triclinic La3AuS6 (P-1, no. 2), (110) facet, 14.2 Å film; EV93 (remark: doubtful: the cells may differ in a second way, such as a distortion that only some of them made, so their differences needn't come from the stated change); surface ionisation energy: 5.22 eV
monoclinic Ca2Ce3NpN6 (C2/m, no. 12); r2SCAN; nearest-neighbour Np–N distance: 2.40 angstrom; nearest-neighbour Ce–N distance: 2.44 angstrom; nearest-neighbour Ca–N distance: 2.59 angstrom